Computed values

Task: estimate the r²SCAN result for NaBC4O8 (space group Cmcm) (at 300 K).
Answer: lattice thermal conductivity 1.5 W/(m K), lattice thermal diffusivity 0.77 mm²/s and isochoric heat capacity 1.97 MJ/(m³ K)